Computed values

TlInF4 in C2/c
functional: r2SCAN
field gradient Vzz (Tl): -7.57 ×10²¹ V/m²
field gradient's asymmetry (Tl): 0.66
field gradient Vzz (In): -10.0 ×10²¹ V/m²
field gradient's asymmetry (In): 0.06
quadrupole coupling size (In): 187 MHz
highest NQR line (In): 31.2 MHz